Simulation summary

formula	space group	method	remark	result
Hg5S4Cl2	Cm	r2SCAN+rVV10	-	unit cell volume (22 atoms) 582.1 Å³
MgB	R-3m	rev-vdW-DF2	-	unit cell volume (hexagonal axes, 12 atoms) 153.3 Å³
Ta3Al5	Cmmm	r²SCAN	-	unit cell volume (Z = 2) 258.9 Å³; volume per atom 16.18 Å³
cesium hexafluorostannate(IV) (Cs2SnF6)	Fm-3m	LDA	-	unit cell volume 667.5 Å³; number of formula units Z 4; volume per atom 18.54 Å³
TlAgTe2	I-4m2	HSE06+D3	-	unit cell volume (Z = 2) 217.5 Å³; volume per atom 27.19 Å³
SrZn2Sn2	P21/m	LDA	-	unit cell volume (10 atoms) 225.8 Å³
Hf2Ti2Hg2AlGa	Pmm2	GGA-PBEsol	-	unit cell volume 284.6 Å³; number of atoms in the cell 16; volume per atom 17.79 Å³
Ti2PtSiGe	I4/m	r²SCAN	-	unit cell volume 607.8 Å³; number of atoms in the cell 40; volume per atom 15.20 Å³
MnFePtNi	P4mm	GGA-PBE	not the ground state	unit cell volume 53.52 Å³; number of atoms in the cell 4
Cs3Cr2Cl7	I4/mmm	r2SCAN+U+rVV10	-	unit cell volume (24 atoms) 677.3 Å³
Cr3Si-type trimolybdenum silicide	-	r²SCAN	-	unit cell volume (Z = 2) 116.6 Å³
SnPbCd6Se6Te2	Pm	MACE-MPA-0 (machine-learned potential)	-	unit cell volume (Z = 1) 418.3 Å³
PtI2Br2	I4/mmm	rev-vdW-DF2	-	unit cell volume 294.3 Å³; number of atoms in the cell 10
AlB2P3	Cc	r²SCAN	-	unit cell volume (24 atoms) 343.9 Å³
scheelite-type PbWO4	I41/a	SCAN	-	unit cell volume (24 atoms) 358.1 Å³
CrIBr2	C2/m	r2SCAN+rVV10	-	unit cell volume (Z = 4) 466.4 Å³
Ca4Ag3Ga	Pmm2	r²SCAN	-	unit cell volume (Z = 1) 212.3 Å³
ZrGa2Al3	P-4m2	HISS	-	unit cell volume (6 atoms) 107.9 Å³; volume per atom 17.98 Å³
In6AlGaP8	Pm	GGA-PBEsol	-	unit cell volume 385.2 Å³; number of atoms in the cell 16
RuPS	P21/c	r2SCAN+rVV10	-	unit cell volume (Z = 4) 181.2 Å³; volume per atom 15.10 Å³
Li2CO3	C2/m	SevenNet-0 (machine-learned potential)	-	unit cell volume (24 atoms) 227.1 Å³
Sn3Ge4C3	Cm	r²SCAN	-	unit cell volume (Z = 2) 357.3 Å³
LaRu2P2	I4/mmm	r2SCAN+rVV10	-	unit cell volume 175.6 Å³; number of formula units Z 2; volume per atom 17.56 Å³
Ba2AuBi	Fm-3m	PBEsol+D3(BJ)	-	unit cell volume 525.3 Å³; number of formula units Z 4